HSE06 run on cobalt(III) sulfide (P21/m, No. 11) finished: computed minimum direct band gap = 1.41 eV, computed band gap including spin-orbit coupling = 0.59 eV, computed smallest same-k valence-to-conduction gap with SOC = 1.40 eV
PBEsol run on zinc blende indium antimonide (F-43m, No. 216) finished: formation energy from the elements = -0.1 eV/atom [measured: formation enthalpy = -30.5 kJ/mol (cubic, 298 K)]
HSE06 run on Pa2Se4Cl (Ima2, No. 46) finished: maximum absolute local magnetic moment on Pa (atomic-sphere integration) = 0.90 Bohr magnetons
r²SCAN+U run on MgMnVP2O8F2 (P1, No. 1) finished: main component Vzz of the EFG tensor at Mg = -1.54 ×10²¹ V/m², η of the EFG at Mg = 0.53, magnitude of e²qQ/h at the Mg site = 7.40 MHz, highest pure quadrupole resonance frequency of magnesium = 2.11 MHz, main component Vzz of the EFG tensor at Mn = 2.78 ×10²¹ V/m², η of the EFG at Mn = 0.96